Within r²SCAN+rVV10 shifted to the HSE06 gap, C$_{12}$H$_{12}$N$_4$O$_7$ in No. 4 is found to have a refractive index at 589 nm (at 14° from a) of 1.70, a refractive index at 589 nm (at 17° from c) of 2.06 and a refractive index at 589 nm (along b) of 2.09.
MgSe$_2$O$_7$ in No. 2 (300 K) was studied in r²SCAN, where its median speed (heat carriers along the worst direction) equals 1.2 km/s.